Calculated properties

r2SCAN+rVV10 run on CmSCl in No. 14 finished: formation energy relative to the convex hull = 7 meV/atom, cohesive energy = 5.28 eV atom⁻¹, mass per unit volume = 6.74 g/cc, total moment μ_tot = 0.00 μB per formula unit, DFT+SOC formation energy = -2.408 eV atom⁻¹